DFT results

Q: What does r²SCAN give for a Tl substitutional on Pb (Tl_Pb) in Nb2Ta2Pb3O13 [Pmma]?
A: The defect's Huang-Rhys factor is 19.5.